CrOCl in Pmmn by RPBE (remark: it relaxed far from the starting structure) -> volume of the unit cell 119.2 Å³, number of atoms in the cell 6